DFT results

CoFeAl [I4mm, No. 107] by revTPSS (remark: another spin order may be lower) -> net magnetic moment 3.48 μB/formula unit
MnGa$_2$PO$_8$ [Cmmm, No. 65] by PBEsol (remark: another spin order may be lower) -> net magnetic moment 2.15 μB/formula unit
MnAgF₆ [R3̄, rhombohedral] by LDA (remark: another spin order may be lower) -> net magnetic moment 2.00 μB/formula unit
MgPtH [P4/mmm, No. 123] by r2SCAN -> net magnetic moment 0.00 μB/formula unit
MoFe$_4$ [I4/m, No. 87] by MS-B86bl (remark: doubtful) -> net magnetic moment 8.45 μB/formula unit
Na$_2$MgRhO$_4$ [P2/m, No. 10] by r2SCAN -> net magnetic moment 1.00 μB/formula unit
NaHf2(AsO4)3 [R-3c] by r²SCAN+rVV10 -> net magnetic moment 0.00 μB/formula unit
V$_6$PdSb [Pm-3, No. 200] by r2SCAN (remark: doubtful: two programs disagree under PBEsol; other calculations of this phase find no net moment) -> net magnetic moment 3.29 μB/formula unit
Ag$_2$CrF$_6$ [P-3m1, No. 164] by PBE+U (remark: another spin order may be lower) -> net magnetic moment 2.00 μB/formula unit
CuCdSeI [P-3m1] by r²SCAN+D4 -> net magnetic moment 0.00 μB/formula unit
MnI2 [Ibam] by HSE06+D3 -> net magnetic moment 0.00 μB/formula unit
Zr$_3$Pd$_2$N$_2$ [R-3m, No. 166] by PBEsol -> net magnetic moment 0.00 μB/formula unit
Nb$_7$V$_8$SiO$_{32}$ [P1, No. 1] by r²SCAN+U (remark: the magnetic order is undecided) -> net magnetic moment 7.00 μB/formula unit
KCuZrSe3 [Cmcm] by HSE06 -> net magnetic moment 0.00 μB/formula unit
Be$_2$GeO$_4$ [I-42d, No. 122] by PBE0 -> net magnetic moment 0.00 μB/formula unit
SrPt2 [P63/mmc] by r2SCAN -> net magnetic moment 0.00 μB/formula unit
AgFeGa$_4$Se$_8$ [C2, No. 5] by PBE (remark: another spin order may be lower) -> net magnetic moment 4.12 μB/formula unit
Heusler ScPt$_2$Al by r2SCAN -> net magnetic moment 0.00 μB/formula unit
FePt$_2$ [I4/mmm, No. 139] by MS2 -> net magnetic moment 3.68 μB/formula unit
CoFe [I4$_1$/amd, No. 141] by PBEsol (remark: another spin order may be lower) -> net magnetic moment 3.98 μB/formula unit
Cr$_2$FePd$_2$ [Cmcm, No. 63] by PBEsol+SOC (remark: another spin order may be lower) -> net magnetic moment 3.26 μB/formula unit
CrSeO$_4$ [C2/c, No. 15] by TPSS (remark: another spin order may be lower) -> net magnetic moment 4.00 μB/formula unit
FeCo$_2$Pt [P4mm, No. 99] by HSEsol (remark: another spin order may be lower) -> net magnetic moment 7.53 μB/formula unit
Co$_3$TiSe$_4$ [P-4, No. 81] by r2SCAN -> net magnetic moment 0.00 μB/formula unit